When AuSc₆Se₅ [C2/m] is calculated with DFT (r2SCAN), the luminous transmittance T_lum for a 10 nm thin film is 49 %, the width of the hyperbolic frequency range is 0.00 eV and the average interband ε₂ between 800 and 2500 nm is 30.
We ran DFT (r2SCAN) on K₃Ag₂F₇ [Ccce] and found that its luminous transmittance T_lum for a 10 nm thin film is 96 %, its width of the hyperbolic frequency range is 0.28 eV and its average interband ε₂ between 800 and 2500 nm is 7.3.
When BaOsH₉ [P6₃/mmc] is calculated with DFT (r2SCAN), the luminous transmittance T_lum for a 10 nm thin film is 64 %, the width of the hyperbolic frequency range is 0.93 eV and the average interband ε₂ between 800 and 2500 nm is 3.7.
We ran DFT (r2SCAN) on La₃Ag₃Zn₈ [Immm] and found that its luminous transmittance T_lum for a 10 nm thin film is 25 %, its width of the hyperbolic frequency range is 0.00 eV and its average interband ε₂ between 800 and 2500 nm is 54.
When Ca₆PdAg [I4/mmm] is calculated with DFT (r2SCAN), the luminous transmittance T_lum for a 10 nm thin film is 61 %, the width of the hyperbolic frequency range is 0.00 eV and the average interband ε₂ between 800 and 2500 nm is 26.
We ran r²SCAN+rVV10 on Ag2PtBr5 [Cmcm] and found that its luminous transmittance T_lum for a 10 nm thin film is 78 %, its width of the hyperbolic frequency range is 1.57 eV and its average interband ε₂ between 800 and 2500 nm is 0.48.
When Ca₃Ag₂ [P4/mbm] is calculated with DFT (r2SCAN), the luminous transmittance T_lum for a 10 nm thin film is 51 %, the width of the hyperbolic frequency range is 0.00 eV and the average interband ε₂ between 800 and 2500 nm is 36.